[r²SCAN+rVV10] C10H11NO4 in P-1: me* (13° from [1−10]) = 11 mₑ, me* (27° from [111]) = 23 mₑ, me* (13° from [11−1]) = 35 mₑ
[DFT (r2SCAN)] Mg3Rh4Zn in R-3m: ⟨q_Bader⟩(Mg) = 1.59 e, ⟨q_Bader⟩(Rh) = -1.27 e, ⟨q_Bader⟩(Zn) = 0.32 e
[r²SCAN+rVV10] Ir(111) on a LaAlO3(11−20) substrate: interlayer distance at the interface = 2.03 Å
[DFT (LDA)] CuPS3 in P4_2/mnm, at a pressure of 8 GPa: atomic volume = 16 Å³ per atom
[HSE06 + spin-orbit coupling] InAs–In0.25Al0.625Ga0.125As0.375Sb0.625 heterointerface on InP(001): conduction band lineup (In0.25Al0.625Ga0.125As0.375Sb0.625 measured from InAs) = 1.18 eV, valence band lineup (InAs measured from In0.25Al0.625Ga0.125As0.375Sb0.625) = -0.246 eV, calculated band gap Eg of InAs = 0.319 eV, calculated band gap Eg of In0.25Al0.625Ga0.125As0.375Sb0.625 = 1.25 eV
[HSE06 + spin-orbit coupling] BaSrAuSb in F-43m: S_undoped(600 K) = -151 μV K⁻¹, S_undoped(900 K) = -71 μV K⁻¹
[DFT (r2SCAN)] Y3Zn2Al7 in R-3m: g(EF) = 0.29 per eV per atom
[r²SCAN+SOC] ScPd5Te in P4/mmm, I substituting for Te, 1 in 4 (remark: doubtful: it includes the strain energy of another functional's geometry): substitution energy = 1.3 eV
[PBEsol+D3(BJ)] In4TeSeS2 in Cm: average electron effective mass = 0.09 mₑ
[DFT-PBEsol] KAlSeS in P1: atomic volume = 28 Å³ per atom
[DFT (r2SCAN)] ordered Sn0.25Si0.375Ge0.375 in Cm: E_f = 0.1 eV per atom
[r²SCAN+U+rVV10] TlMoOI4 in C2: E above hull = 105 meV atom⁻¹, density = 6.08 g/cm³, ΔEf with SOC = -0.667 eV per atom
[r²SCAN+U] NaVSi2O6 pyroxene: F_vib(50 K) = 89 meV atom⁻¹, F_vib(100 K) = 88 meV atom⁻¹, F_vib(200 K) = 82 meV atom⁻¹, F_vib(298 K) = 70 meV atom⁻¹, F_vib(600 K) = 2 meV atom⁻¹, F_vib(1000 K) = -141 meV atom⁻¹
[DFT (r2SCAN)] CuMgP4O12 in C2/c: one-dimensional r.m.s. amplitude of vibration of copper atoms at 0 K = 0.041 Å, one-dimensional r.m.s. amplitude of vibration of magnesium atoms at 0 K = 0.051 Å, one-dimensional r.m.s. amplitude of vibration of phosphorus atoms at 0 K = 0.041 Å, one-dimensional r.m.s. amplitude of vibration of oxygen atoms at 0 K = 0.060 Å
[DFT (r2SCAN)] Ni5Si3 in P6_3/mcm: total magnetic moment per atom = 0.0 μB/atom
[hybrid DFT (HSE06)] ordered Mg0.25Zn0.75Se in I-42m, promethium incorporated on the zinc sublattice, Wyckoff 4d, x = 0, y = 0.5, z = 0.25 (remark: 4f levels left out): (1+/0) donor level above the valence band = 2.65 eV, (1+/0) donor level below the conduction band = 0.03 eV
[DFT (r2SCAN)] Ca4Ag3Zn in Pmm2: energy width ΔE of the hyperbolic window = 0.00 eV, average interband contribution to Im(ε) in the 800–2500 nm range = 32
[DFT (r2SCAN)] KCu2SnF8 in P-1: atomic volume = 15 Å³ per atom
[DFT (r2SCAN)] PdAuGa2 in C2/m: intensity reflection coefficient at 450 nm = 51 %, intensity reflection coefficient at 550 nm = 56 %, intensity reflection coefficient at 633 nm = 63 %, intensity reflection coefficient at 650 nm = 65 %
[DFT-PBEsol] CuAgBi2O4 in C2/m (remark: doubtful): mean clamped-ion dielectric constant = 6.940, zero-frequency electronic refractive index (directional average) = 2.634
[DFT (r2SCAN)] TiCrGe in Pnma: C11 = 230 GPa, C12 = 87.0 GPa, C13 = 52.6 GPa, C22 = 147 GPa, C23 = 73.5 GPa, C33 = 260 GPa
[hybrid DFT (HSE06)] TiCu2Ag6 in Immm (remark: doubtful: it includes the strain energy of another functional's geometry): excess enthalpy over a mechanical mixture of I4/mmm TiCu8 and I4/mmm TiAg8 = 35.55 meV atom⁻¹
[DFT (r2SCAN)] Sr2YCu3O7 in Pmmm: C11 = 252 GPa, C12 = 129 GPa, C13 = 70.8 GPa, C22 = 282 GPa, C23 = 72.4 GPa, C33 = 208 GPa
[r²SCAN+U] La2MnCrO6 in P-1: E above hull = 20 meV atom⁻¹, density = 6.64 g/cm³